HSE06 run on Sn₃La₄ [R3̄, No. 148] finished: volume of the conventional unit cell (hexagonal axes, 42 atoms) = 1422 Å³
PET-OMAD-S (machine-learned potential) run on Ni₂RhTa [P4/mmm, No. 123] finished: volume of the conventional unit cell (4 atoms) = 50.91 Å³
r2SCAN run on beta-titanium finished: volume of the conventional unit cell = 34.44 Å³, number of atoms in the cell = 2, volume per atom = 17.22 Å³
PBEsol run on cadmium diphosphide [I4₁22, No. 98] finished: volume of the conventional unit cell (12 atoms) = 259.7 Å³, volume per atom = 21.64 Å³
PET-OMAD-S (machine-learned potential) run on SnGe₃C₄ [C2/m, No. 12] finished: volume of the conventional unit cell = 423.4 Å³, number of formula units Z = 4
GFN1-xTB (tight binding) run on In₅As₄Sb [R3m, No. 160] finished: volume of the conventional unit cell (hexagonal axes) = 881.5 Å³, number of atoms in the cell = 30
PBE+D3 run on wurtzite aluminum nitride [P6₃mc, No. 186] finished: volume of the conventional unit cell (4 atoms) = 41.94 Å³
r2SCAN run on Ag₂PdMg₃ [P3̄m1, No. 164] finished: volume of the conventional unit cell (12 atoms) = 206.5 Å³